[DFT-r2SCAN] MgAuGa (P-62m): magnetization M = 0.00 μB/atom
[MACE-MPA-0 (machine-learned potential)] beta-Sn (I41/amd), at 2 GPa (remark: without LO-TO splitting): maximum zone-center phonon frequency (no LO-TO splitting) = 123 cm-1; vs measured: Sn (β-Sn, I41/amd): highest zone-centre phonon = 126.6 cm⁻¹ (Γ5 mode, zero-pressure value of fit to pressure data, Raman spectroscopy)
[DFT-r2SCAN] PdSeS (Cc): optical dielectric constant = 19.32, lowest optical phonon frequency at Γ = 107 cm-1, ω_max(Γ) with LO–TO splitting = 331 cm-1, Pekar factor 1/ε∞ − 1/ε_0 = 0.0041
[a test of r2SCAN+U's magnetic order (no splitting calculated)] FeMoO(PO4) (Pnma): mean AM spin splitting at the HSE06 level = 0.000 eV
[r2SCAN+rVV10] ScGaP2S6 (R3): density = 2.49 g/cc, energy above the lowest-energy combination of other phases = 151 meV per atom, cohesive energy Ec = 4.02 eV per atom
[r2SCAN+rVV10] Na2CoSe2 (Ibam): density = 3.89 g/cc, energy above the lowest-energy combination of other phases = -2 meV per atom, cohesive energy Ec = 3.42 eV per atom
[DFT-r2SCAN] WOBr3 (P42/mnm): magnetization M = 0.00 μB/atom
[PBE0@PBE] 2H-SiC (P63mc), +2.4% uniaxial strain along [0001]: theoretical bandgap energy = 3.67 eV; vs measured: unstrained SiC (2H, P63mc): band gap = 3.3 eV (298 K, indirect, approximate)
[DFT-r2SCAN] Fe2AsS3 (P21): maximum atomic magnetic moment μ_max = 0.64 μB, volume magnetization μ0M = 0.00 T, energy by which FM order is favored over the best competing order = -7 meV per magnetic atom
[DFT-r2SCAN] BaCu2Se2 (I4/mmm): density = 6.52 g/cc, energy above the lowest-energy combination of other phases = 28 meV per atom, cohesive energy Ec = 4.00 eV per atom
[DFT-r2SCAN] Li2AuTl (F-43m): ΔHf = -0.39 eV per atom
[DFT-r2SCAN] Zr3OsC (P4/mmm): density = 9.24 g/cc, cohesive energy Ec = 7.18 eV per atom, DOS at EF = 0.75 per eV per atom